Calculated properties

- LaNbGa (P4/nmm, no. 129): r2SCAN cell volume V 148.6 Å³, number of formula units Z 2, volume per atom 24.77 Å³